Simulation summary

Ca4Al2Si2O11 (C2); r²SCAN (remark: signs depend on the cell's orientation); piezoelectric modulus d14: 2.0 pC/N; piezoelectric modulus d16: 4.5 pC/N; piezoelectric modulus d21: 1.5 pC/N; piezoelectric modulus d22: -0.6 pC/N; piezoelectric modulus d23: -0.7 pC/N; piezoelectric modulus d25: -0.7 pC/N
gray arsenic (R3̄m, no. 166), hole carriers; r²SCAN with spin–orbit coupling (remark: The undoped crystal's own electrons and holes change the coefficient by 10 μV/K or more up to 10²⁰ per cm³ at 300 K, up to 10²¹ at 600 K and up to 10²¹ at 900 K, and the second set's often at heavier doping and lower temperature too. Those values hang on the overlap, and on giving electrons and holes the same relaxation time. r2SCAN can close a real gap. HSE06 gives these bands no gap); maximum PF/τ at room temperature: 1.8 ×10¹⁰ W/(m K² s); maximum PF/τ at 600 K: 7.5 ×10¹⁰ W/(m K² s); maximum PF/τ at 900 K: 17 ×10¹⁰ W/(m K² s)
Ga4AlPAs4 (R3m), -2.25% biaxial strain in the (0001) plane, other dimensions held; PBEsol (remark: without LO-TO splitting); highest optical phonon frequency at Γ: 446 1/cm
tetragonal SnIn₂MgAs₄ (I4̄2m, no. 121), aluminum substituting for tin; HSE06; (0/−1) thermodynamic transition level above the valence band edge: 0.03 eV; (0/−1) thermodynamic transition level below the conduction band edge: 0.89 eV